Computed values

## spinel Rh2FeS4
r2SCAN results
E_form: -0.60 eV per atom

## VCrGaO4F in C2/m
r2SCAN+U results
highest magnetic moment on any atom: 2.45 μB
magnetization: 0.00 T
min(E_non-FM) − EFM: -1 meV per magnetic atom

## (11-1) Pd5B2 surface in C2/c
r2SCAN results
remark: on (11−1), O next to B and Pd, H to Pd
final-state energy for H2O dissociation onto adjacent sites (r2SCAN): -1.42 eV

## InGaZnO4 (IGZO) in P2/m, vacancy–Al defect pair (Va_Zn–Al_Zn), an ordered alloy
r2SCAN results
remark: the host may rearrange around Al_Zn–v_Zn(+2); a lower state of Al_Zn–v_Zn(+2) may be missing; the host may rearrange around v_Zn(+1); a lower state of v_Zn(+1) may be missing
binding energy of the complex ((Al_Zn–Va_Zn)²⁺ formed from Al_Zn⁺ + Va_Zn⁺, positive means attraction): 0.12 eV

## SrRh2Ga5 in Immm
r2SCAN results
g(EF): 0.42 per eV per atom

## PdAs2 (100) [Pa-3]/InGaAs2 (100) [P-4m2] [zincblende (110)] stack
r2SCAN+rVV10 results
shortest distance across the interface: 2.48 Å
dipole-induced potential shift at the interface: 0.31 eV

## (010) CoAuNa2O4 surface in Amm2, 7.2 Å film
r2SCAN results
remark: not the ground state
surface electron affinity (EA): 3.65 eV

## Bi2YbO4Br in P4/mmm
r2SCAN results
computed band gap: 0.88 eV

## HgCs2SiSe4 in I-4
PBEsol results
lowest zone-center optical phonon frequency (negative if imaginary): 22.76 1/cm
mean clamped-ion dielectric constant: 6.150
n∞ (orientational average): 2.480

## Rh2Ni in Immm
r2SCAN results
magnetic moment per atom: 0.56 Bohr magnetons per atom

## V3Zn2N in P4132
r2SCAN results
magnetic moment per atom: 0.00 Bohr magnetons per atom

## CrB3 in R-3m
r2SCAN results
shear modulus: 245 GPa
Young's modulus E: 576 GPa

## AuNaH3 in P-1
r2SCAN+rVV10 shifted to the HSE06 gap results
long-wavelength index of refraction: 2.25
clamped-ion dielectric permittivity ε(∞): 5.07
index of refraction at 589 nm: 2.53
Δn(λ → ∞): 0.480
optical anisotropy Δn (589 nm): 0.839
photon energy at which the direct absorption coefficient reaches 1 μm⁻¹: 2.71 eV

## La4Ba3O9 in R3, conduction-band electrons
r2SCAN + SOC results
highest power factor normalised by the relaxation time at 300 K: 3.1 ×10¹⁰ W/(m K² s)
highest power factor normalised by the relaxation time at 600 K: 6.7 ×10¹⁰ W/(m K² s)
highest power factor normalised by the relaxation time at 900 K: 8.3 ×10¹⁰ W/(m K² s)

## Ga3Se2 in R-3m
PBEsol results
volume: 20.4 Å³ per atom

## CdPbCaCl6 in P-31c
r2SCAN+rVV10 results
energy offset between the first and second valence bands: 0.34 eV

## (110) V2SiO4 surface in Pnma, top layer 2 O, then SiO, O, V and 2 V
r2SCAN+U results
local magnetic moment of the topmost V atoms: 2.14 μB

## Zr3Al4C6 in R-3m, at 300 K
r2SCAN results
median MFP of heat-carrying phonons: 39 nm
median heat-carrier speed: 3.7 km/s
thermal-conductivity-weighted median phonon lifetime: 11 ps

## Pm-3m NdZn(110) on F-43m CdS(110)
r2SCAN+rVV10 results
remark: this method failed a lab check: work of separation
work of separation: 1.73 J m⁻²

## Al4CdP4Se in R3m
r2SCAN results
shear modulus: 41.3 GPa
Young's modulus E: 106 GPa
Poisson's ratio ν: 0.28
calculated density: 3.22 g/cm³
bulk modulus −V(∂P/∂V): 81.5 GPa
Ranganathan–Ostoja-Starzewski anisotropy index: 0.64

## ZnSnSb2 in I-42d
r2SCAN+rVV10 results
calculated density: 5.72 g/cm³
ΔE vs. competing phases: -41 meV atom⁻¹
cohesive energy: 2.77 eV per atom
lab value: density = 5.752 g/cm³ (chalcopyrite, X-ray)

## GaTeSe2 in P1
r2SCAN+rVV10 results
single-crystal elastic constant C11: 33.4 GPa
single-crystal elastic constant C12: 12.6 GPa
single-crystal elastic constant C13: 8.3 GPa
single-crystal elastic constant C22: 39.6 GPa
single-crystal elastic constant C23: 6.8 GPa
single-crystal elastic constant C33: 38.5 GPa

## TiCa4N4 in P-1, C at the N position, site 2i at 0.12 0.17 0.57
r2SCAN with HSE06 band edges results
no-phonon line energy for hole trapping by the defect in charge state -1: 1.36 eV
Franck–Condon shift for hole capture at charge -1: 0.45 eV
average phonon energy for hole capture in charge state -1: 59 meV
lower bound on the electron–phonon coupling strength (Huang–Rhys S) for hole capture at defect charge -1: 7.6
classical barrier for nonradiative hole capture in charge state -1: 0.46 eV
emission maximum assuming radiative hole capture by a center of charge -1: 0.91 eV

## Al15Mg2La2 in R-3m
r2SCAN results
⟨V_Bader⟩(La): 23.6 Å³
⟨V_Bader⟩(Mg): 6.4 Å³
⟨V_Bader⟩(Al): 19.9 Å³